Computed values

[r2SCAN] KScF4 (C2/m): ν of the strongest IR band = 486 cm^-1, integrated IR intensity (strongest peak) = 375 km/mol, total intensity of the IR-active modes = 2062 km/mol, maximum polar-mode LO frequency ωLO = 635 cm^-1
[r²SCAN+rVV10 and r²SCAN] Ca₆S₅ (C2/m, monoclinic): ν of the strongest IR band = 243 cm^-1, integrated IR intensity (strongest peak) = 1184 km/mol, total intensity of the IR-active modes = 5144 km/mol, maximum polar-mode LO frequency ωLO = 325 cm^-1
[r2SCAN] Tb2Ti2O5S2 (I4/mmm): ν of the strongest IR band = 224 cm^-1, integrated IR intensity (strongest peak) = 5212 km/mol, total intensity of the IR-active modes = 20024 km/mol, maximum polar-mode LO frequency ωLO = 1027 cm^-1
[r2SCAN] CuInSiS4 (I-4): ν of the strongest IR band = 521 cm^-1, integrated IR intensity (strongest peak) = 847 km/mol, total intensity of the IR-active modes = 2309 km/mol, maximum polar-mode LO frequency ωLO = 543 cm^-1
[r2SCAN] marcasite-type RuAs2 (Pnnm): ν of the strongest IR band = 203 cm^-1, integrated IR intensity (strongest peak) = 751 km/mol, total intensity of the IR-active modes = 1783 km/mol, maximum polar-mode LO frequency ωLO = 311 cm^-1
[r2SCAN] YNbO4 (P2/c): ν of the strongest IR band = 659 cm^-1, integrated IR intensity (strongest peak) = 1382 km/mol, total intensity of the IR-active modes = 6682 km/mol, maximum polar-mode LO frequency ωLO = 842 cm^-1
[r²SCAN and HSE06] EuVO4 (I41/a): ν of the strongest IR band = 714 cm^-1, integrated IR intensity (strongest peak) = 4800 km/mol, total intensity of the IR-active modes = 8150 km/mol, maximum polar-mode LO frequency ωLO = 953 cm^-1
[r²SCAN and PBEsol+U] Sr6Fe(CN2)2N3 (P21212): ν of the strongest IR band = 2012 cm^-1, integrated IR intensity (strongest peak) = 2902 km/mol, total intensity of the IR-active modes = 11986 km/mol
[r2SCAN] MgHfF₆ (Fm-3m, cubic): ν of the strongest IR band = 528 cm^-1, integrated IR intensity (strongest peak) = 1651 km/mol, total intensity of the IR-active modes = 2507 km/mol, maximum polar-mode LO frequency ωLO = 646 cm^-1
[r2SCAN] SrSO3 (P21/m): ν of the strongest IR band = 907 cm^-1, integrated IR intensity (strongest peak) = 796 km/mol, total intensity of the IR-active modes = 2503 km/mol, maximum polar-mode LO frequency ωLO = 1028 cm^-1
[r²SCAN+U and HSE06] cubic dirubidium hexafluoromanganate: ν of the strongest IR band = 623 cm^-1, integrated IR intensity (strongest peak) = 1262 km/mol, total intensity of the IR-active modes = 1570 km/mol, maximum polar-mode LO frequency ωLO = 676 cm^-1
[r2SCAN] AgCuAl₂S₄ (I-42m, tetragonal): ν of the strongest IR band = 411 cm^-1, integrated IR intensity (strongest peak) = 1298 km/mol, total intensity of the IR-active modes = 2757 km/mol, maximum polar-mode LO frequency ωLO = 495 cm^-1
[r2SCAN] Hf₇ZrO₁₆ (P1, triclinic): ν of the strongest IR band = 393 cm^-1, integrated IR intensity (strongest peak) = 4262 km/mol, total intensity of the IR-active modes = 25498 km/mol, maximum polar-mode LO frequency ωLO = 789 cm^-1
[r2SCAN] fergusonite erbium orthotantalate (C2/c, monoclinic): ν of the strongest IR band = 549 cm^-1, integrated IR intensity (strongest peak) = 1255 km/mol, total intensity of the IR-active modes = 5765 km/mol, maximum polar-mode LO frequency ωLO = 835 cm^-1
[r2SCAN] AgCuZrS₃ (Cmcm, orthorhombic): ν of the strongest IR band = 135 cm^-1, integrated IR intensity (strongest peak) = 1670 km/mol, total intensity of the IR-active modes = 3734 km/mol, maximum polar-mode LO frequency ωLO = 334 cm^-1
[r²SCAN+rVV10 and r²SCAN] RbLi(NH₂)₂ (Pnma, orthorhombic): ν of the strongest IR band = 308 cm^-1, integrated IR intensity (strongest peak) = 411 km/mol, total intensity of the IR-active modes = 1826 km/mol, maximum polar-mode LO frequency ωLO = 3446 cm^-1
[r²SCAN+U and HSE06] cryolite-type trisodium hexafluoroferrate: ν of the strongest IR band = 461 cm^-1, integrated IR intensity (strongest peak) = 365 km/mol, total intensity of the IR-active modes = 2091 km/mol, maximum polar-mode LO frequency ωLO = 574 cm^-1
[r2SCAN] Ba₂PdZrO₆ (Fm-3m, cubic): ν of the strongest IR band = 514 cm^-1, integrated IR intensity (strongest peak) = 8372 km/mol, total intensity of the IR-active modes = 14544 km/mol, maximum polar-mode LO frequency ωLO = 698 cm^-1
[r2SCAN] Sc₂WO₆ (P321, trigonal): ν of the strongest IR band = 277 cm^-1, integrated IR intensity (strongest peak) = 2227 km/mol, total intensity of the IR-active modes = 13152 km/mol, maximum polar-mode LO frequency ωLO = 831 cm^-1
[r2SCAN] InGaN₂ (Pmc2₁, orthorhombic): ν of the strongest IR band = 487 cm^-1, integrated IR intensity (strongest peak) = 1235 km/mol, total intensity of the IR-active modes = 3844 km/mol, maximum polar-mode LO frequency ωLO = 683 cm^-1
[r²SCAN+U and HSE06] Sr4FeMoO8 (C2/m): ν of the strongest IR band = 321 cm^-1, integrated IR intensity (strongest peak) = 2503 km/mol, total intensity of the IR-active modes = 15628 km/mol, maximum polar-mode LO frequency ωLO = 795 cm^-1
[r²SCAN and HSE06] plutonium(III) fluoride (PuF₃) (P6₃/mmc, hexagonal): ν of the strongest IR band = 166 cm^-1, integrated IR intensity (strongest peak) = 513 km/mol, total intensity of the IR-active modes = 1144 km/mol, maximum polar-mode LO frequency ωLO = 458 cm^-1
[r²SCAN+U and HSE06] BaDy2NiO5 (Immm): ν of the strongest IR band = 315 cm^-1, integrated IR intensity (strongest peak) = 1607 km/mol, total intensity of the IR-active modes = 6355 km/mol, maximum polar-mode LO frequency ωLO = 807 cm^-1
[r²SCAN and HSE06] SrLaZnRuO₆ (Pc, monoclinic): ν of the strongest IR band = 546 cm^-1, integrated IR intensity (strongest peak) = 1386 km/mol, total intensity of the IR-active modes = 10894 km/mol, maximum polar-mode LO frequency ωLO = 714 cm^-1
[r2SCAN] SrLa₂O₄ (Pnma, orthorhombic): ν of the strongest IR band = 232 cm^-1, integrated IR intensity (strongest peak) = 1308 km/mol, total intensity of the IR-active modes = 6106 km/mol, maximum polar-mode LO frequency ωLO = 568 cm^-1
[r2SCAN] SrLa₄Si₃O₁₃ (P6₃, hexagonal): ν of the strongest IR band = 917 cm^-1, integrated IR intensity (strongest peak) = 4699 km/mol, total intensity of the IR-active modes = 16636 km/mol, maximum polar-mode LO frequency ωLO = 995 cm^-1
[r²SCAN+rVV10 and r²SCAN] K₂Sn₂S₅ (C2/c, monoclinic): ν of the strongest IR band = 217 cm^-1, integrated IR intensity (strongest peak) = 463 km/mol, total intensity of the IR-active modes = 2686 km/mol, maximum polar-mode LO frequency ωLO = 364 cm^-1
[r²SCAN and HSE06] Ba₂PrRuO₆ (C2/m, monoclinic): ν of the strongest IR band = 506 cm^-1, integrated IR intensity (strongest peak) = 2663 km/mol, total intensity of the IR-active modes = 13655 km/mol, maximum polar-mode LO frequency ωLO = 706 cm^-1
[r²SCAN+U and HSE06] MgNi₂F₆ (P-31m, trigonal): ν of the strongest IR band = 417 cm^-1, integrated IR intensity (strongest peak) = 694 km/mol, total intensity of the IR-active modes = 2087 km/mol, maximum polar-mode LO frequency ωLO = 559 cm^-1
[r2SCAN] BaPt(BO₃)₂ (R-3, rhombohedral): ν of the strongest IR band = 1193 cm^-1, integrated IR intensity (strongest peak) = 7801 km/mol, total intensity of the IR-active modes = 9634 km/mol, maximum polar-mode LO frequency ωLO = 1335 cm^-1
[r²SCAN+rVV10 and r²SCAN] InAlSb2 (I-42d): ν of the strongest IR band = 306 cm^-1, integrated IR intensity (strongest peak) = 334 km/mol, total intensity of the IR-active modes = 702 km/mol, maximum polar-mode LO frequency ωLO = 320 cm^-1
[r²SCAN+rVV10 and r²SCAN] SrCaMgSbP (Cmc21): ν of the strongest IR band = 312 cm^-1, integrated IR intensity (strongest peak) = 422 km/mol, total intensity of the IR-active modes = 2017 km/mol, maximum polar-mode LO frequency ωLO = 346 cm^-1